Calculated properties

r²SCAN+rVV10 run on trigonal Cu₃Ac (P3̄, trigonal) finished: unit-cell volume (Z = 2) = 166.5 Å³
MACE-MPA-0 (machine-learned potential) run on Fe3Co3Pt2 (P4mm) finished: unit-cell volume = 101.6 Å³, number of formula units Z = 1, volume per atom = 12.70 Å³
HISS run on HfMoSi (P-62m) finished: unit-cell volume (9 atoms) = 146.4 Å³
r2SCAN run on tetragonal ReLaPO (P4/nmm, tetragonal) finished: unit-cell volume = 141.4 Å³, number of atoms in the cell = 8, volume per atom = 17.67 Å³
GFN1-xTB (tight binding) run on orthorhombic CGeSi₃ (Imm2, orthorhombic) finished: unit-cell volume = 344.9 Å³, number of atoms in the cell = 20, volume per atom = 17.25 Å³
MACE-MPA-0 (machine-learned potential) run on triclinic SnIn₂GeAs₂ (P1, triclinic) finished: unit-cell volume = 158.6 Å³, number of formula units Z = 1, volume per atom = 26.43 Å³
BEEF-vdW run on VMn2 (I4/mmm) finished: unit-cell volume = 69.37 Å³, number of formula units Z = 2, volume per atom = 11.56 Å³
PBEsol run on Lu (P63/mmc) finished: unit-cell volume = 55.19 Å³, number of atoms in the cell = 2
PBEsol run on rhombohedral PtMo₃Se₄Te₄ (R3m, rhombohedral) finished: unit-cell volume (hexagonal axes) = 815.0 Å³, number of atoms in the cell = 36, volume per atom = 22.64 Å³
r2SCAN run on rhombohedral Be₄Co₅P (R3̄m, rhombohedral) finished: unit-cell volume (hexagonal axes) = 261.6 Å³, number of formula units Z = 3
PBEsol run on rhombohedral MgLiH₃ (R3c, rhombohedral) finished: unit-cell volume (hexagonal axes, Z = 6) = 275.9 Å³
GFN1-xTB (tight binding) run on tetragonal GeC₃ (P4̄m2, tetragonal) finished: unit-cell volume = 34.49 Å³, number of formula units Z = 1, volume per atom = 8.622 Å³